Simulation summary

Compound	Space group	Theory	Result
trigonal InN3Sc2	P-3m1, #164	PBEsol	cell volume V 69.92 Å³; number of formula units Z 1
orthorhombic HgLuRbS3	Cmcm, #63	r²SCAN+rVV10	cell volume V (Z = 4) 621.4 Å³
monoclinic Ba2C3	C2/m, #12	r²SCAN	cell volume V 235.0 Å³; number of atoms in the cell 10
hexagonal I2NbP2Sb	P-6m2, #187	LDA	cell volume V (6 atoms) 140.0 Å³